| crystal | space group | system | method | remark | result |
|---|---|---|---|---|---|
| (110)-oriented cubic Nb12Ge3Sb surface | Fm-3 | - | r2SCAN meta-GGA | - | surface energy 2.05 J m-2 |
| rhombohedral MoGa5 | R-3c | - | r2SCAN meta-GGA | - | volume 15.8 Å3/atom |
| cubic PdGa | P213 | - | r2SCAN meta-GGA | - | unscreened Drude plasma frequency ħω_p 4.71 eV; lowest plasmon energy 13.76 eV; percentage of solar radiation absorbed by an opaque slab 42 %; luminous transmittance of a 10 nm thick film 17 %; mean imaginary part of the interband dielectric function from 800 to 2500 nm 30 |
| amorphous ZnSnO3 | - | interstitial C, mean over sites | HSE06 hybrid DFT | this method missed its lab check; a learned potential made the glass; only 2 of 6 sites gave a value | vertical transition level (-1 → 0) relative to the valence band maximum 0.83 eV; vertical charge transition level below the CBM, charge -1 to 0 1.62 eV; vertical transition level (-4 → -3) relative to the valence band maximum 1.29 eV; vertical charge transition level below the CBM, charge -4 to -3 1.17 eV |
| m-hafnia | - | barium-on-hafnium substitution complexed with a magnesium-on-hafnium substitution (Ba_Hf–Mg_Hf) | r2SCAN meta-GGA | the host may rearrange around Ba_Hf–Mg_Hf(0); the host may rearrange around Ba_Hf–Mg_Hf(-2) | charge-state transition level (0/-2) referenced to the VBM 0.45 eV |
| orthorhombic Mg6InGa2 | Immm | - | r2SCAN meta-GGA | - | DOS(EF) 0.35 per eV per atom |
| tetragonal Hf2Al | I4/mcm | - | HSE06 hybrid DFT | - | DOS within ~0.2 eV of EF 0.663 states/eV per atom |
| monoclinic Sc6SiAs2Te3 | C2/m | - | r2SCAN meta-GGA | - | first-neighbor distance r(Sc–Si) 2.67 Å; first-neighbor distance r(Sc–As) 2.71 Å; first-neighbor distance r(Sc–Te) 2.97 Å |